{"compound": "CaSnN2", "space_group": "P4/nmm, no. 129", "method": "PBEsol", "cell volume V [Å³]": 124.9, "number of formula units Z": 2}
{"compound": "YMgAl", "space_group": "Imma", "method": "r2SCAN", "cell volume V [Å³]": 272.3, "number of atoms in the cell": 12}
{"compound": "CsZnCdBO3Cl2", "space_group": "R3", "method": "PBEsol", "cell volume V (hexagonal axes) [Å³]": 661.2, "number of atoms in the cell": 27}
{"compound": "NbB5O10", "space_group": "P21/c", "method": "r2SCAN", "cell volume V [Å³]": 835.8, "number of formula units Z": 4}
{"compound": "AgCuAl2Te4", "space_group": "I-42m", "method": "LDA", "cell volume V (16 atoms) [Å³]": 437.8}
{"compound": "RuPb2", "space_group": "P42/mnm, no. 136", "method": "r2SCAN", "cell volume V (6 atoms) [Å³]": 156.6, "volume per atom [Å³]": 26.09}
{"compound": "Ba3Ga2O6", "space_group": "Ccce, no. 68", "method": "r2SCAN", "cell volume V (Z = 4) [Å³]": 708.8}
{"compound": "ordered GaP0.625Sb0.375", "space_group": "Pm, no. 6", "method": "r2SCAN", "cell volume V [Å³]": 370.9, "number of atoms in the cell": 16}
{"compound": "K4NaLiB2P4", "space_group": "Cm, no. 8", "method": "SOGGA", "cell volume V [Å³]": 598.6, "number of formula units Z": 2}
{"compound": "Zr2Ti3VC6", "space_group": "P4/mmm", "method": "HSE06", "cell volume V (12 atoms) [Å³]": 129.9}
{"compound": "Pt9Si", "space_group": "P4/nmm, no. 129", "method": "r2SCAN", "cell volume V [Å³]": 1226, "number of formula units Z": 8, "volume per atom [Å³]": 15.33}
{"compound": "C14H14O2S2", "space_group": "P-1", "method": "r²SCAN+rVV10", "cell volume V (32 atoms) [Å³]": 309.4, "volume per atom [Å³]": 9.670}
{"compound": "yttrium tantalate", "space_group": "P-4m2, no. 115", "method": "MACE-MPA-0 (machine-learned potential)", "cell volume V [Å³]": 70.06, "number of formula units Z": 1, "volume per atom [Å³]": 11.68}
{"compound": "Ba2Sb", "space_group": "I4/mmm", "method": "WC", "cell volume V [Å³]": 490.0, "number of atoms in the cell": 12}
{"compound": "K2HgO2", "space_group": "I4/mmm", "method": "PBEsol", "cell volume V [Å³]": 211.3, "number of atoms in the cell": 10, "volume per atom [Å³]": 21.13}
{"compound": "Sr3ZrSe5", "space_group": "P-6m2", "method": "r2SCAN", "cell volume V (9 atoms) [Å³]": 282.8}